r²SCAN+rVV10 run on cesium aluminum antimonide (Cs6AlSb3) (P21/m, No. 11) finished: C_v(50 K) = 176 J/(mol K), C_v(100 K) = 219 J/(mol K), C_v(200 K) = 239 J/(mol K), C_v(298 K) = 244 J/(mol K), C_v(600 K) = 248 J/(mol K), C_v(1000 K) = 249 J/(mol K)
r²SCAN+U run on Ni2SiO4 (nickel orthosilicate) (Pnma, No. 62) finished: C_v(50 K) = 10.5 J/(mol K), C_v(100 K) = 41.3 J/(mol K), C_v(200 K) = 92.4 J/(mol K), C_v(298 K) = 121.8 J/(mol K), C_v(600 K) = 156.1 J/(mol K), C_v(1000 K) = 167.3 J/(mol K) [experiment: heat capacity 127.01 J/(mol K) (298 K)]
r2SCAN run on KSbClF3 (Pbca, No. 61) finished: C_v(50 K) = 50.4 J/(mol K), C_v(100 K) = 90.0 J/(mol K), C_v(200 K) = 121.8 J/(mol K), C_v(298 K) = 134.4 J/(mol K), C_v(600 K) = 145.2 J/(mol K), C_v(1000 K) = 148.2 J/(mol K)
r2SCAN run on silver copper titanium sulfide (Ag2Cu2TiS4) (I-42m, No. 121) finished: C_v(50 K) = 71.1 J/(mol K), C_v(100 K) = 130.5 J/(mol K), C_v(200 K) = 185.4 J/(mol K), C_v(298 K) = 204.3 J/(mol K), C_v(600 K) = 218.7 J/(mol K), C_v(1000 K) = 222.3 J/(mol K)